Computed values

Al₃BAs₄ in P4̄3m was studied in revTPSS, where its AlAs–BAs mixing energy (F4̄3m endmembers as reference) equals 135.1 meV per atom.